HSE predicts that tetragonal LaRu2Ga2 (space group I4/mmm, tetragonal) has a bulk modulus B of 98 GPa. HSEsol gives PrAuGe (space group P63mc) a density of states N(E) averaged over approximately E_F ± 0.2 eV of 0.154 states/eV per atom, a degree of spin polarisation around E_F of 77.32 % and a maximum local spin moment of 2.006 μ_B. r²SCAN predicts that trigonal SrGeTeO6 (space group P-31c, trigonal) has a 4s orbital population per Ge atom (occupied states) of 0.6, a germanium 4s band centre (filled states only, valence band top at zero) of -6.92 eV, a 4p orbital population per Ge atom (occupied states) of 0.9, a germanium 4p band centre (filled states only, valence band top at zero) of -3.88 eV, a 5s orbital population per Te atom (occupied states) of 0.7 and a tellurium 5s band centre (filled states only, valence band top at zero) of -8.97 eV. r²SCAN gives orthorhombic Ca2Pt2AsP (space group Pmc21, orthorhombic) an interband contribution to ε_2 at 3 eV of 11 and an interband contribution to ε_2 at 5 eV of 6.8. r²SCAN gives tetragonal CaAgInF6 (space group P42nm, tetragonal) a 2p orbital population per F atom (occupied states) of 5.7 and a fluorine 2p band centre (filled states only, valence band top at zero) of -3.95 eV. r²SCAN gives a (10-1) slab of monoclinic Y4In2O (space group P21/m, monoclinic) (outermost layer In, subsurface 3 Y) an outward displacement of the outermost In atoms relative to the slab centre of 0.10 Å. r²SCAN gives tetragonal Pd9Pt2Bi (space group P4/mmm, tetragonal) a site-projected magnetic moment of Pt of 0.38 μ_B. r2SCAN+SOC gives hole-type charge carriers in orthorhombic La2ZrO5 (space group Pnma, orthorhombic) a thermoelectric power (TEP) at 600 K with doping of 1e+18 per cubic centimetre of 763 uV/K, a thermoelectric power (TEP) at 600 K with doping of 1e+19 per cubic centimetre of 565 uV/K, a thermoelectric power (TEP) at 600 K with doping of 1e+20 per cubic centimetre of 367 uV/K and a thermoelectric power (TEP) at 600 K with doping of 1e+21 per cubic centimetre of 171 uV/K. r²SCAN predicts that hexagonal Y2Ni3Zn (space group P63/mmc, hexagonal) has an optical dielectric constant (real part, 633 nm) of -7.6 and a dielectric loss factor ε″ at 633 nm wavelength of 30. r²SCAN predicts that tetragonal Y4Au3In (space group P4/mmm, tetragonal) has an elastic stiffness C11 of 130 GPa, an elastic stiffness C12 of 52.7 GPa, an elastic stiffness C13 of 69.1 GPa, an elastic stiffness C33 of 116 GPa, an elastic stiffness C44 of 39.7 GPa and an elastic stiffness C66 of 25.0 GPa. PET-OMAD-S (machine-learned potential) gives PdSn2 (space group Fm-3m) (remark: without LO-TO splitting) a top zone-centre optical mode of 137 cm-1. r²SCAN predicts that YMgTl (space group P-62m) has a density of states at the Fermi energy including spin-orbit interaction of 0.11 per eV per atom.